Simulation summary

SnGe4Si7 in Cm, point defect Al_Ge (site 3 of 4), sublattice concentration 1/12 by GGA-PBEsol (remark: doubtful) -> substitution energy E_sub 0.5 eV
ordered Sn0.25Si0.25Ge0.5 in P3m1, point defect Bi_Ge (site 2 of 8), sublattice concentration 1/24 by r²SCAN -> substitution energy E_sub 1.3 eV
ZnMg4Sr in Pmma, point defect Ag_Mg (next to 6 Mg, 4 Sr and 2 Zn), sublattice concentration 1/16 by r²SCAN -> substitution energy E_sub 0.0 eV
Zn2YBaGe2 in P6_3/mmc, point defect Ag_Zn, sublattice concentration 1/12 by HSE (remark: doubtful: it includes the strain energy of another functional's geometry) -> substitution energy E_sub 0.1 eV